DFT results

Calculations on ScZrTi2P2 in I4mm, no. 107 with r2SCAN meta-GGA yield a mean atomic volume of 16.5 A^3/atom. Calculations on Pt4Zn4Ga3 in Immm with r2SCAN meta-GGA yield a width of the hyperbolic region of 0.00 eV and an average interband dielectric loss factor ε″ over the 800–2500 nm band of 35. Calculations on NbMn3Ga2C2 in P3m1 (spins ferromagnetic) with GGA-PBEsol yield a calculated band gap of 0.00 eV. Calculations on Bi3Sb2Te in P-3m1, no. 164 with r2SCAN meta-GGA yield an a of 4.489 Å, a length of lattice vector c of 11.21 Å, a crystal density of 8.475 g/cm^3 and an average nearest-neighbor distance ⟨d_NN⟩ of 3.163 Å. With r²SCAN+rVV10, we obtain for CuCd3 in P63/mmc a crystal density of 9.27 g/cm^3, an energy above the convex hull of competing phases of 53 meV/atom, a cohesive energy per atom of 1.99 eV/atom and a N(E_F) of 0.23 per eV per atom. With r2SCAN meta-GGA, we obtain for a neutral vacant O site (VO) in CsAlGeO4 in P2_1, no. 4 (O-rich) a formation enthalpy of 3.67 eV. With r²SCAN+rVV10 with HSE06 band edges, we obtain for the ZnSnP2 (110)/AlP (110) interface (remark: not checked against measurements) a valence band offset ΔE_v (positive if lower in AlP) of 0.77 eV and a conduction band offset ΔE_c (positive if lower in AlP) of 0.22 eV. With DD-r²SCANH with spin-orbit coupling, we obtain for SrTi(BO3)2 in R-3, no. 148 a calculated band gap of 6.11 eV. With r2SCAN meta-GGA, we obtain for a neutral Ga vacancy (site 5 of 8) in Ga8P7As in P1 (32-atom cell, from the pure elements) a formation enthalpy of 4.75 eV. Calculations on Sn3GeS4 in Pm, no. 6 with r²SCAN+rVV10 and r²SCAN yield a 46 component of the elastic stiffness tensor in Voigt notation of 1.8 GPa. With r2SCAN meta-GGA, we obtain for Hf4PtCu in Cmmm, no. 65 (remark: metallic, and in good metals electrons carry most of the heat) a ratio of bulk to shear moduli (K/G) of 2.52, a v_l of 3.96 km s⁻¹, a transverse wave speed c_T of 2.02 km s⁻¹, a mean sound velocity v_m of 2.26 km s⁻¹, a Debye temperature T_D of 252 K and a κ_min of 0.62 W m-1 K-1. Calculations on O on Sb's site in CdGaSbSe in R3m (in the growth that favours it most) with r²SCAN+rVV10 with HSE06 band edges yield a formation energy for E_F in the middle of the band gap of 2.60 eV. Calculations on the Ga self-interstitial (Ga_i) in 3C-GaP (in the growth that favours it most) with r²SCAN with HSE06 band edges yield an energy of formation for net charge +2 with the electron chemical potential at the VBM of 1.88 eV, an energy of formation for net charge +1 with the electron chemical potential at the VBM of 2.42 eV and an energy of formation for net charge 0 with the electron chemical potential at the VBM of 4.66 eV. With r²SCAN with HSE06 band edges, we obtain for a vacant O site (VO) in gamma-LiBO2 (remark: further charges may be stable) a (2+/0) CTL above the VBM of 4.28 eV and a (2+/0) CTL below the CBM of 4.93 eV. With r2SCAN meta-GGA, we obtain for BaZr2F11 in Ibam, no. 72 (remark: has imaginary modes) a most negative phonon frequency of -65 cm-1. With r2SCAN meta-GGA, we obtain for Co2PdP in Cmcm, no. 63 a shear elastic modulus of 75.2 GPa, a Young's modulus E of 200 GPa, a Poisson's ratio ν of 0.33, a crystal density of 8.94 g/cm^3, a K of 192 GPa and a universal elastic anisotropy index of 0.58. With r²SCAN+rVV10, we obtain for Ba2MgAs2 in Cmc2_1, no. 36 an average on-site IFC (Ba) of 69 N/m, an average on-site IFC (Mg) of 70 N/m and an average on-site IFC (As) of 80 N/m. Calculations on Nb2Fe3Co in P6_3/mmc, no. 194 with r2SCAN meta-GGA yield a 11 component of the elastic stiffness tensor in Voigt notation of 260 GPa, a 12 component of the elastic stiffness tensor in Voigt notation of 105 GPa, a 13 component of the elastic stiffness tensor in Voigt notation of 96.2 GPa, a 33 component of the elastic stiffness tensor in Voigt notation of 324 GPa and a 44 component of the elastic stiffness tensor in Voigt notation of 72.9 GPa. Calculations on a Li interstitial (Li_i) in B1 SrS (in the growth that favours it most) with r²SCAN+rVV10 with HSE06 band edges yield an energy of formation for net charge +1 with the electron chemical potential at the VBM of -2.10 eV and an energy of formation for net charge 0 with the electron chemical potential at the VBM of 1.29 eV. With r²SCAN+rVV10, we obtain for NaAgMnTe2 in P3m1, no. 156 an E_hull of 6 meV/atom, a cohesive energy per atom of 3.16 eV/atom, a crystal density of 5.44 g/cm^3 and a formation energy per atom including spin-orbit coupling of -0.596 eV/atom. With r2SCAN meta-GGA, we obtain for SrNiRhGe2 in P4/nmm a Rh 4d electron count per atom (filled states) of 8.4, an occupied Rh 4d band center relative to the Fermi level of -2.76 eV, a Ni 3d electron count per atom (filled states) of 8.9, an occupied Ni 3d band center relative to the Fermi level of -1.86 eV, a Ge 4s electron count per atom (filled states) of 1.5 and an occupied Ge 4s band center relative to the Fermi level of -8.81 eV. With HSE06 hybrid DFT, we obtain for TiGe3O8 in Pmmm, no. 47 a mean atomic volume of 9.6 A^3/atom. With r2SCAN meta-GGA, we obtain for a random alloy of ZnO1−xTex (x = 0.067) in F-43m, no. 216 a ΔH_f of -1.48 eV/atom. With r²SCAN+rVV10, we obtain for Tl2Sc2TeS6 in C2/m, no. 12 an E_hull of 19 meV/atom, a cohesive energy per atom of 4.25 eV/atom, a crystal density of 4.91 g/cm^3 and a formation energy per atom including spin-orbit coupling of -1.118 eV/atom.